Computed values

DFT-r2SCAN predicts that Mg2O4Ti (space group Pbam, #55) has a theoretical smallest valence-to-conduction band separation at the same k-point of 3.02 eV.
DFT-r2SCAN predicts that a (101)-oriented surface of Co4Si (space group I4/m, #87) (top layer Co, then Co, Co and Co) has a work function Φ of 4.5 eV.
DFT-r2SCAN gives Y4Rh (space group I41/amd) a mean Y Bader volume of 27.2 Å^3 and a mean Rh Bader volume of 39.7 Å^3.
r2SCAN+rVV10 predicts that AgAlP2S6 (space group C2, #5) (at T = 300 K) has a 50% thermal conductivity accumulation frequency at 100 nm grain size of 50 cm^-1 and a 90% thermal conductivity accumulation frequency at 100 nm grain size of 226 cm^-1.
DFT-r2SCAN predicts that NaBa2AgO4 (space group P4/mmm) (at 300 K) has an a-axis lattice thermal conductivity of 4.1 W/mK, a phonon thermal conductivity along b of 4.1 W/mK and a κ_lat (c axis) of 5.2 W/mK.
DFT-r2SCAN predicts that ZrMnGe2 (space group P4/nmm) has a theoretical band-gap energy of 0.0 eV.
mBEEF predicts that Cd6SSe5 (space group P3m1, #156) (remark: doubtful: it includes the strain energy of another functional's geometry) has a ΔE_f of -0.7 eV atom⁻¹.
r2SCAN with HSE06 band edges predicts that a native Pb interstitial in orthorhombic O3PbZr (Δμ at the growth limit of lowest defect ΔH_f) has a formation energy E_f of the defect with charge -3 for a Fermi level at the top of the valence band of 15.80 eV and a formation energy E_f of the defect with charge -4 for a Fermi level at the top of the valence band of 18.98 eV.